Simulation summary

crystal	space group	method	result
Cs3AsF6	Fm-3m	r2SCAN meta-GGA	cell volume V (Z = 4) 907.1 Å³; volume per atom 22.68 Å³
VWSSe3	P3m1	PBE+D3(BJ)	unit cell volume 113.3 Å³; number of formula units Z 1
NbAu5	P2/m	HSE06 hybrid DFT	cell volume (Z = 1) 105.4 Å³; volume per atom 17.56 Å³
YNbB4	P6/mmm	r2SCAN meta-GGA	volume of the conventional unit cell 125.8 Å³; number of atoms in the cell 12
Li10Ni27Sn3O40	P1	r2SCAN+U	volume of the conventional unit cell (Z = 1) 734.4 Å³
Sr2BiNbO6	Amm2	SevenNet-0+D3(BJ) (machine-learned potential)	unit cell volume 466.4 Å³; number of formula units Z 2
MgNiGaO4	Imma	DFT (PBEsol)	unit-cell volume 275.5 Å³; number of atoms in the cell 28
CsCl-type MgRh	Pm-3m	DFT (PBEsol)	volume of the unit cell (2 atoms) 29.31 Å³